{"compound": "C12H12Br2CdN2O2", "space_group": "P-1, No. 2", "method": "r2SCAN+rVV10", "2p-projected electron count per N site in the occupied bands": 3.7, "N 2p-band center vs. VBM (occupied states) [eV]": -3.47, "1s-projected electron count per H site in the occupied bands": 0.7, "H 1s-band center vs. VBM (occupied states) [eV]": -5.56, "4d-projected electron count per Cd site in the occupied bands": 10, "Cd 4d-band center vs. VBM (occupied states) [eV]": -6.82}
{"compound": "BiMnVO5", "space_group": "P-1, No. 2", "method": "r2SCAN+U", "effective mass of conduction electrons along a direction inclined 25° to the reciprocal lattice vector a* [m_e]": 3.0, "effective electron mass at 39° to the c direction [m_e]": 4.1, "effective mass of electrons (42° from the normal to the a–c plane) [m_e]": 7.7}
{"compound": "YCu3S3", "space_group": "P-31m, No. 162", "system": "holes in the valence band", "method": "HSE06 with spin–orbit coupling", "Seebeck coefficient (1e+18 cm⁻³ doping, 300 K) [μV K⁻¹]": 497, "Seebeck coefficient (1e+19 cm⁻³ doping, 300 K) [μV K⁻¹]": 301, "Seebeck coefficient (1e+20 cm⁻³ doping, 300 K) [μV K⁻¹]": 130, "Seebeck coefficient (1e+21 cm⁻³ doping, 300 K) [μV K⁻¹]": 63}
{"compound": "Be2Zn3S4Se", "space_group": "I-4m2, No. 119", "method": "MACE-MPA-0+D3(BJ) (machine-learned potential)", "lowest optical phonon frequency at Γ (imaginary shown as negative) [1/cm]": 70.58}
{"compound": "RbSc3F10", "space_group": "Pmma", "method": "DFT-r2SCAN", "effective mass of electrons [m_e]": 2.90}
{"compound": "Cu2ZnSnTe3Se", "space_group": "Cm", "method": "DFT-r2SCAN", "bulk modulus K [GPa]": 54}
{"compound": "Ge/AlP0.75Sb0.25 on Ge(110)", "method": "HSE06 with spin–orbit coupling", "remark": "this method failed a lab check: barrier for electrons", "ΔE_c (second layer relative to the first layer) [eV]": -0.221}
{"compound": "AgAuP3", "space_group": "C2/m, No. 12", "system": "evaluated at temperature T = 300 K", "method": "DFT-r2SCAN", "median mean free path of heat-carrying phonons [nm]": 9.8, "median speed of heat-carrying phonons [km/s]": 1.8, "median relaxation time of heat-carrying phonons [ps]": 6.3}
{"compound": "CaBi2HfO6", "space_group": "R3, No. 146", "system": "(0001) in-plane biaxial strain of -2.4%", "method": "DFT-HSE06", "unit cell dimension a [Å]": 5.788, "c-axis lattice parameter [Å]": 15.22, "density [g cm⁻³]": 8.263, "average distance from each atom to its closest neighbor [Å]": 2.139, "minimum first-shell distance around Bi [Å]": 2.219, "distance from Bi to its farthest first-shell neighbor [Å]": 2.585}
{"compound": "LuNiGe2", "space_group": "Cmcm, No. 63", "method": "DFT-r2SCAN", "abs(C_Q) for Ni [MHz]": 5.67, "maximum nickel nuclear quadrupole resonance (NQR) frequency [MHz]": 3.02}
{"compound": "HfV2Al4", "space_group": "I4/mmm, No. 139", "method": "DFT-r2SCAN", "abs(C_Q) for V [MHz]": 7.27, "maximum vanadium nuclear quadrupole resonance (NQR) frequency [MHz]": 1.56, "principal component of the electric field gradient at the aluminum site [×10²¹ V/m²]": -2.10, "EFG asymmetry parameter η at the Al site": 0.03, "abs(C_Q) for Al [MHz]": 7.43, "maximum aluminum nuclear quadrupole resonance (NQR) frequency [MHz]": 2.23}
{"compound": "cubic ZnS (110)/Ta2O5 (100)", "method": "r2SCAN+rVV10", "ideal work of separation [J m-2]": 0.44, "shortest interatomic distance across the interface [Å]": 2.03, "interface dipole [eV]": 0.22}
{"compound": "MgAg5Sb", "space_group": "P4/mmm, No. 123", "method": "DFT-r2SCAN", "4d-projected electron count per Ag site in the occupied bands": 9.9, "E_F-referenced center of mass of the occupied Ag 4d partial DOS [eV]": -5.00, "5s-projected electron count per Sb site in the occupied bands": 1.8, "E_F-referenced center of mass of the occupied Sb 5s partial DOS [eV]": -9.33, "5p-projected electron count per Sb site in the occupied bands": 3.8, "E_F-referenced center of mass of the occupied Sb 5p partial DOS [eV]": -2.97}
{"compound": "vanadium(II) selenide (VSe)", "space_group": "P6_3/mmc, No. 194", "system": "under uniaxial strain of +2% in the [0001] direction, other dimensions fixed", "method": "DFT-HSE06", "remark": "not the ground state", "total magnetic moment per atom [μB/atom]": 1.50}
{"compound": "Ni4Rh", "space_group": "I4/m", "method": "DFT-r2SCAN", "slope of ln(magnetic moment) vs. ln(volume)": 0.76, "bulk modulus under hydrostatic loading [GPa]": 224}
{"compound": "CeAc2N3", "space_group": "Cmc2_1, No. 36", "method": "DFT-r2SCAN", "effective mass of electrons [m_e]": 0.85}
{"compound": "Li2ZnSnS4", "space_group": "Pc", "system": "electrons", "method": "HSE06 with spin–orbit coupling", "highest power factor normalised by the relaxation time at room temperature with a Seebeck coefficient of magnitude no less than 100 microvolts per K [×10¹⁰ W/(m K² s)]": 2.5, "highest power factor normalised by the relaxation time at 600 K with a Seebeck coefficient of magnitude no less than 100 microvolts per K [×10¹⁰ W/(m K² s)]": 18}
{"compound": "SrHfN2", "space_group": "P4/nmm, No. 129", "system": "evaluated at temperature T = 600 K", "method": "DFT-r2SCAN", "lattice thermal conductivity κ_L in the a direction [W/mK]": 3.4, "lattice thermal conductivity along [010] [W/mK]": 3.4, "lattice thermal conductivity along the c axis [W/mK]": 2.8}
{"compound": "Sc2ZrN3", "space_group": "P-3m1, No. 164", "method": "DFT-r2SCAN", "remark": "metallic, and in good metals electrons carry most of the heat", "carrier thermal conductivity at room temperature according to the Wiedemann–Franz law [W/mK]": 40, "bulk modulus divided by modulus of rigidity": 1.32, "longitudinal sound velocity [km/s]": 9.30, "shear wave velocity [km/s]": 5.71, "Debye sound velocity v_D [km/s]": 6.30, "Debye characteristic temperature [K]": 829, "minimal lattice thermal conductivity (k_min) [W/mK]": 2.3}
{"compound": "SrMgAg2Sn2", "space_group": "P-3m1, No. 164", "method": "DFT-r2SCAN", "average net Bader charge per Sr atom [e]": 1.38, "average net Bader charge per Mg atom [e]": 1.58, "average net Bader charge per Ag atom [e]": -0.81, "average net Bader charge per Sn atom [e]": -0.67}
{"compound": "Mg4NiCu3", "space_group": "P4/mmm", "method": "DFT-r2SCAN", "real part of the dielectric constant at a wavelength of 633 nm": -14, "imaginary part of the relative permittivity at 633 nm": 22}
{"compound": "SrCa2Ge4", "space_group": "Immm, No. 71", "method": "DFT-r2SCAN", "interband ε_2 at 0.5 eV": 17, "interband ε_2 at 0.75 eV": 20, "interband ε_2 at 1 eV": 15, "interband ε_2 at 1.25 eV": 11, "interband ε_2 at 1.5 eV": 9.2, "interband ε_2 at 2 eV": 8.6}
{"compound": "Ca4Zn2SbAsBi2", "space_group": "Cm, No. 8", "method": "optB88-vdW", "remark": "doubtful: the gap is so narrow that the bands may be inverted", "harmonic mean of the directional hole effective masses [m_e]": 0.111}
{"compound": "CuAlSiSe4", "space_group": "I-4, No. 82", "method": "DFT-r2SCAN", "u_rms of Cu along c at 298 K [Å]": 0.124, "298 K rms displacement ⟨u_⊥c²⟩^(1/2) of copper atoms [Å]": 0.130, "u_rms of Al along c at 298 K [Å]": 0.101, "298 K rms displacement ⟨u_⊥c²⟩^(1/2) of aluminum atoms [Å]": 0.097, "u_rms of Si along c at 298 K [Å]": 0.089, "298 K rms displacement ⟨u_⊥c²⟩^(1/2) of silicon atoms [Å]": 0.097}